First-principles data

| Formula | Space group | System | Method | Result |
|---|---|---|---|---|
| Sr₂Hf₃S₈ | C2/m | - | r2SCAN+rVV10 | main component Vzz of the EFG tensor at Sr -5.15 ×10²¹ V/m²; asymmetry parameter of the electric field gradient at Sr 0.10; unsigned quadrupole coupling constant (QCC) of Sr 38.0 MHz; Sr NQR frequency ν_NQR (highest line) 6.33 MHz |
| Y₂ScCu₄Ge₂Si₂ | Immm | - | r²SCAN | atomic volume 16.5 Å^3/atom |
| RbBiZnTe₃ | Cmcm | - | r2SCAN+rVV10 | computed band-gap energy 0.64 eV |
| I4/mmm Hf3Te2(001) on Cmcm La3TaO7(001) | - | - | r2SCAN+rVV10 | shortest interfacial contact distance 3.22 angstrom; interface dipole potential step ΔV 0.20 eV |
| Li₂Fe₂NpO₆ | C2/m | - | r2SCAN+U | main component Vzz of the EFG tensor at Li 0.26 ×10²¹ V/m²; asymmetry parameter of the electric field gradient at Li 0.13; unsigned quadrupole coupling constant (QCC) of Li 0.247 MHz; Li NQR frequency ν_NQR (highest line) 0.124 MHz; main component Vzz of the EFG tensor at Fe 16.7 ×10²¹ V/m²; asymmetry parameter of the electric field gradient at Fe 0.21 |
| Zr₄NiSi₄ | C2/m | (114) slab, spin polarization neglected | r²SCAN | vacuum work function 4.18 eV |
| Fd-3m Si(110) on P21/m In6S7(101) | - | - | r2SCAN+rVV10 | ideal work of separation (W_sep) 1.40 J m⁻²; shortest interfacial contact distance 2.19 angstrom; interface dipole potential step ΔV 0.0197 eV |
| CaYRhAg | P4mm | - | r²SCAN | main component Vzz of the EFG tensor at Rh 0.72 ×10²¹ V/m²; asymmetry parameter of the electric field gradient at Rh 0.00 |